Task: estimate the r2SCAN meta-GGA result for MgNa4Si2Se6 in C2.
Answer: second-order elastic constant C44 17.1 GPa, second-order elastic constant C55 22.3 GPa, second-order elastic constant C66 20.3 GPa, second-order elastic constant C15 -0.7 GPa, second-order elastic constant C25 2.9 GPa and second-order elastic constant C35 -0.2 GPa